formula & space group & system & method & mean voltage of taking out all its Na [V] \\
\hline
NaTiV2O6 & C2/m & element: Na & r2SCAN+U & 2.19 \\